BaCu2V2O8 in I-42d
functional: r2SCAN+U
ΔH<sub>f</sub>: -2.14 eV atom⁻¹